single-layer arsenene/TiSe2 by r2SCAN+rVV10 -> unrelaxed work of separation 0.307 J/m², spacing 3.14 Å, work function of the contact 5.54 eV, change of vacuum level on adding the sheet -0.272 eV
Ba3N2OZn [#123], C(N) defect by DD-RSH-CAM -> transition level above valence band (+1/0) 0.87 eV, transition level below conduction band (+1/0) 0.90 eV, transition level above valence band (0/-1) 1.23 eV, transition level below conduction band (0/-1) 0.54 eV
layered perovskite La2O7Ti2 [#4], La(i) defect by r2SCAN with HSE06 band edges (remark: further charges may be stable) -> emission width at 300 K (hole capture at charge +2) 0.62 eV
Eu3O10Os2 [#12] by DFT-r2SCAN -> net moment 1.27 μB/atom